Task: estimate the r²SCAN+D3(BJ)-ATM result for the (1 1 0) surface plane of VNbO$_4$ (vanadium niobium oxide) (space group C2/m) (11.0 Å slab).
Answer: E$_{vac}$ − E$_{CBM}$ 4.19 eV